{"compound": "Ba2NBr", "space_group": "R-3m", "method": "r2SCAN+rVV10", "maximum n⁷p²/(ρv) for Brillouin scattering [10⁻⁹ m² s/kg]": 578.5, "mean refractive index change per unit pressure [10⁻³ per GPa]": 11.94, "highest photoelastic stress coefficient [per TPa]": 48.3, "maximum acousto-optic figure of merit M2 for longitudinal waves [10⁻¹⁵ s³/kg]": 13.29}
{"compound": "BeRb2SiO4", "space_group": "Cmc21", "method": "r²SCAN", "maximum n⁷p²/(ρv) for Brillouin scattering [10⁻⁹ m² s/kg]": 69.9, "mean refractive index change per unit pressure [10⁻³ per GPa]": 7.75, "highest photoelastic stress coefficient [per TPa]": 4.27, "maximum acousto-optic figure of merit M2 for longitudinal waves [10⁻¹⁵ s³/kg]": 3.22}